Simulation summary

InGa3Sb2As2 in P3m1 by LDA => conventional cell volume 210.9 Å³, number of formula units Z 1
CuZnAs in F-43m by r2SCAN => volume of the unit cell (Z = 4) 191.1 Å³
bcc Tc by r2SCAN => conventional cell volume 28.78 Å³, number of atoms in the cell 2
PbMgSSe in P-6m2 by LDA => volume of the unit cell (8 atoms) 242.3 Å³
D022-ScAl3 in I4/mmm by r2SCAN => cell volume V (Z = 2) 140.6 Å³
MgAu2SnTe4 in I-4 by rev-vdW-DF2 => cell volume V (16 atoms) 530.7 Å³, volume per atom 33.17 Å³
YClAt2 in R3m by HSE06+D3 => cell volume (hexagonal axes) 440.2 Å³, number of formula units Z 3
IrPtSn4 in P4/mmm by PBEsol => conventional cell volume (Z = 1) 130.4 Å³